crystal & space group & method & remark & result \\
\hline
GaInSeTe & P4/mmm & r2SCAN meta-GGA & - & cell volume 103.2 Å³; number of formula units Z 1; volume per atom 25.81 Å³ \\
Ga2Mn2Sc2C & C2/m & r2SCAN meta-GGA & - & volume of the conventional unit cell 201.8 Å³; number of formula units Z 2 \\
BaPd5Bi3 & Cmcm & r2SCAN meta-GGA & - & volume of the conventional unit cell (36 atoms) 842.8 Å³ \\
UFe5Sn & Pnma & r2SCAN meta-GGA & - & volume of the conventional unit cell 429.8 Å³; number of formula units Z 4 \\
TaWGeSi3 & Amm2 & PET-OMAD-S (machine-learned potential) & - & volume of the unit cell (12 atoms) 170.9 Å³ \\
CuTi32N28 & R32 & r2SCAN meta-GGA & - & unit-cell volume (hexagonal axes, Z = 3) 1852 Å³; volume per atom 10.12 Å³ \\
BiLuNa2S4 & I-4m2 & r2SCAN+rVV10 & - & unit cell volume 351.2 Å³; number of atoms in the cell 16 \\
hexagonal titanium diboride & - & DFT (PBEsol) & - & unit cell volume (Z = 1) 25.11 Å³ \\
YAl2 & Fd-3m & SCAN & - & unit cell volume 484.1 Å³; number of formula units Z 8 \\
Zr3TiC4 & Pm-3m & DFT (PBEsol) & - & cell volume V 96.93 Å³; number of formula units Z 1; volume per atom 12.12 Å³ \\
Co6TiGe6 & P6/mmm & PET-OMAD-S (machine-learned potential) & - & unit cell volume (13 atoms) 161.8 Å³ \\
HfZrSn2O8 & C2 & DFT (PBEsol) & - & unit cell volume 272.1 Å³; number of atoms in the cell 24 \\
PdSrF4 & I4/mcm & revPBE & - & conventional cell volume (24 atoms) 394.8 Å³ \\
Cs2CdPbO4 & P1 & MACE-MPA-0 (machine-learned potential) & - & cell volume (Z = 3) 451.7 Å³ \\
Pt2GeO6 & C2/m & rVV10 & - & unit cell volume 216.4 Å³; number of formula units Z 2 \\
MgBr2 & P-3m1 & BLYP & it relaxed far from the starting structure & volume of the conventional unit cell (3 atoms) 150.0 Å³ \\
NbMo3Ga3 & P-6m2 & r2SCAN+rVV10 & - & unit cell volume (Z = 1) 105.5 Å³ \\
Mg2CuPd & P4/mmm & HSE06 hybrid DFT & - & unit cell volume 63.39 Å³; number of formula units Z 1 \\
Sr2Ca2Zn2P2BiSb & Cm & r2SCAN+SOC & - & cell volume 538.0 Å³; number of formula units Z 2 \\
FeCO7S & P-1 & r2SCAN+U+rVV10 & - & cell volume V 247.0 Å³; number of formula units Z 2 \\
AuCoO2 & Pna21 & r2SCAN+U & - & unit cell volume (16 atoms) 247.5 Å³ \\
Bi2Se2IBr & Pmn21 & DFT (PBEsol) & - & cell volume (12 atoms) 368.6 Å³ \\
Ag2Eu2Ge3 & Cmcm & PBE+U & - & conventional cell volume (28 atoms) 650.2 Å³ \\
cuprite (cuprous oxide) & - & MACE-MPA-0 (machine-learned potential) & - & unit cell volume 79.04 Å³; number of atoms in the cell 6; volume per atom 13.17 Å³ \\
Ta2NbGe2 & P4/mbm & PET-OMAD-S (machine-learned potential) & - & cell volume (Z = 2) 162.9 Å³; volume per atom 16.29 Å³ \\
Co4CN & Fdd2 & r2SCAN meta-GGA & - & unit cell volume (48 atoms) 429.8 Å³ \\
HgCu2GeS2Te2 & Fmm2 & MACE-MPA-0 (machine-learned potential) & - & unit cell volume 803.1 Å³; number of atoms in the cell 32 \\
NiCuF5 & P-1 & r2SCAN+U & - & unit cell volume (Z = 2) 189.8 Å³ \\
lanthanum stannate pyrochlore & - & HSE06 hybrid DFT & - & volume of the unit cell (Z = 8) 1225 Å³ \\
Fe3MnSi4 & R3 & r2SCAN meta-GGA & - & unit cell volume (hexagonal axes, Z = 3) 266.9 Å³ \\
SnAg2STe2 & Cmc21 & PET-OMat-S (machine-learned potential) & - & unit-cell volume (24 atoms) 742.5 Å³ \\
Mg2NCl & P63/mmc & r2SCAN meta-GGA & - & conventional cell volume (Z = 2) 110.9 Å³ \\